{"compound": "C2H11N2O4P", "space_group": "P21/c", "method": "r²SCAN+rVV10", "volume of the conventional unit cell (Z = 4) [Å³]": 646.4, "volume per atom [Å³]": 8.080}
{"compound": "ordered Sn0.25Ge0.75", "space_group": "P-4m2, #115", "method": "r2SCAN", "volume of the conventional unit cell [Å³]": 103.2, "number of atoms in the cell": 4}
{"compound": "AlInAsSb", "space_group": "Pmm2, #25", "method": "SCAN", "volume of the conventional unit cell (4 atoms) [Å³]": 113.9}
{"compound": "GaYNa2S4", "space_group": "I-4, #82", "method": "PET-OMAD-S (machine-learned potential)", "remark": "doubtful: it relaxed to a cell whose proportions differ from the given one's by over 8%", "volume of the conventional unit cell (16 atoms) [Å³]": 405.2}
{"compound": "Na2SeO3", "space_group": "P21/c", "method": "r²SCAN+rVV10", "volume of the conventional unit cell [Å³]": 321.1, "number of atoms in the cell": 24}
{"compound": "CaAlF5", "space_group": "Immm", "method": "r2SCAN", "volume of the conventional unit cell [Å³]": 187.1, "number of atoms in the cell": 14, "volume per atom [Å³]": 13.37}
{"compound": "AlGaSb2", "space_group": "P3m1, #156", "method": "PBEsol", "volume of the conventional unit cell [Å³]": 115.2, "number of formula units Z": 1, "volume per atom [Å³]": 28.81}
{"compound": "CuCo3WTa", "space_group": "R3m, #160", "method": "PBEsol", "volume of the conventional unit cell (hexagonal axes) [Å³]": 218.4, "number of formula units Z": 3, "volume per atom [Å³]": 12.13}
{"compound": "Cr8O21", "space_group": "P-1, #2", "method": "r2SCAN", "volume of the conventional unit cell [Å³]": 403.4, "number of atoms in the cell": 29}
{"compound": "KBrCl2", "space_group": "Pnma, #62", "method": "r²SCAN+rVV10", "volume of the conventional unit cell (Z = 4) [Å³]": 442.7, "volume per atom [Å³]": 27.67}
{"compound": "Ti24N31", "space_group": "C2/m, #12", "method": "r2SCAN", "volume of the conventional unit cell (110 atoms) [Å³]": 1169, "volume per atom [Å³]": 10.63}
{"compound": "PbZrB2O6", "space_group": "R-3c, #167", "method": "r2SCAN", "volume of the conventional unit cell (hexagonal axes) [Å³]": 747.6, "number of atoms in the cell": 60, "volume per atom [Å³]": 12.46}
{"compound": "CsCrTe2", "space_group": "C2/m", "method": "MACE-MPA-0 (machine-learned potential)", "volume of the conventional unit cell [Å³]": 268.9, "number of formula units Z": 2}
{"compound": "Mn2HoBaO6", "space_group": "Cmmm, #65", "method": "PBE+U", "volume of the conventional unit cell [Å³]": 476.8, "number of formula units Z": 4}
{"compound": "Ga2AgSr5", "space_group": "I4/mcm, #140", "method": "r2SCAN", "volume of the conventional unit cell [Å³]": 1143, "number of formula units Z": 4}
{"compound": "Hf3TiSe8", "space_group": "P-4m2", "method": "MACE-MPA-0+D3(BJ) (machine-learned potential)", "volume of the conventional unit cell [Å³]": 268.0, "number of atoms in the cell": 12}